r2SCAN+U predicts that NaMnO3 (space group R-3, #148) has a magnetic moment of 2.0 μB/formula unit.